Ta5Se2 (space group I4/mmm)
functional: optB86b-vdW
conventional cell volume: 262.8 Å³
number of atoms in the cell: 14
volume per atom: 18.77 Å³

Sn3TiO5 (space group No. 14)
functional: r²SCAN+rVV10
cell volume V: 573.8 Å³
number of atoms in the cell: 36
volume per atom: 15.94 Å³

Ga6PAs2Sb3 (space group Pm)
functional: DFT (LDA)
conventional cell volume: 293.2 Å³
number of formula units Z: 1

PtSi (space group No. 198)
functional: SevenNet-l3i5 (machine-learned potential)
unit cell volume (Z = 4): 118.3 Å³

Sn2In (space group No. 12)
functional: DFT-r2SCAN
volume of the conventional unit cell (Z = 2): 162.4 Å³

Ru3Ta (space group No. 221)
functional: MACE-MPA-0 (machine-learned potential)
unit cell volume (4 atoms): 60.15 Å³

VGaLiS4 (space group No. 74)
functional: DFT-PBEsol
cell volume V (Z = 4): 503.2 Å³

Zn2HgMgTe4 (space group No. 82)
functional: PET-MAD-S 1.6+D3(BJ) (machine-learned potential)
unit cell volume: 492.2 Å³
number of atoms in the cell: 16

Sn (space group Pm-3m)
functional: GFN1-xTB (tight binding)
cell volume: 24.35 Å³
number of atoms in the cell: 1

Al2Si2O9H4 (space group No. 9)
functional: r²SCAN+rVV10
volume of the conventional unit cell: 646.7 Å³
number of formula units Z: 4
volume per atom: 9.510 Å³

Al4P2AsSb (space group No. 115)
functional: DFT-r2SCAN
cell volume V (8 atoms): 185.1 Å³
volume per atom: 23.14 Å³

SrPtO3 (space group P63mc)
functional: DFT-HSE06
conventional cell volume (10 atoms): 146.6 Å³

Ca3SiO (space group No. 74)
functional: MACE-MPA-0 (machine-learned potential)
unit-cell volume: 431.0 Å³
number of atoms in the cell: 20

MoNaS2 (space group No. 2)
functional: DFT-r2SCAN
unit cell volume: 276.8 Å³
number of formula units Z: 4

TiSSe (space group R3m)
functional: rev-vdW-DF2
volume of the conventional unit cell (hexagonal axes, 9 atoms): 187.8 Å³

Sc23CmTe12S24 (space group Pmm2)
functional: r²SCAN+rVV10
unit cell volume (60 atoms): 1505 Å³

Ru4Pr3Ge13 (space group No. 223)
functional: DFT-r2SCAN
conventional cell volume: 759.2 Å³
number of atoms in the cell: 40
volume per atom: 18.98 Å³

ScPO4 (space group No. 63)
functional: DFT (LDA)
cell volume V: 268.8 Å³
number of atoms in the cell: 24

Nb3Ti5 (space group No. 25)
functional: DFT-r2SCAN
volume of the unit cell: 141.4 Å³
number of formula units Z: 1

BiSb3Te6 (space group No. 160)
functional: r²SCAN+D4
unit cell volume (hexagonal axes): 1012 Å³
number of atoms in the cell: 30

Bi3Y4Te (space group No. 139)
functional: r²SCAN+rVV10
cell volume V (Z = 2): 489.4 Å³

ScYK2Te4 (space group No. 10)
functional: DFT-HSE06
cell volume V (Z = 1): 273.2 Å³

ScNiAl (space group Cmcm)
functional: DFT-PBE
unit cell volume: 375.4 Å³
number of formula units Z: 8

AuRhSr2Ba2 (space group No. 115)
functional: DFT-PBEsol
volume of the conventional unit cell: 212.3 Å³
number of atoms in the cell: 6